Mg6Pd5HfBr36 (P321) by HSEsol => magnetic moment 0.00 μB/formula unit
GdY2Mg3Pd2Ag (Amm2) by r²SCAN => net magnetic moment per formula unit 0.00 μB